At the r²SCAN+U level, CoMg14O16V [P4/mmm, No. 123] (temperature: 300 K) shows a frequency below which heat is carried in 100 nm grains (50%) of 176 cm-1 and a frequency below which heat is carried in 100 nm grains (90%) of 384 cm-1.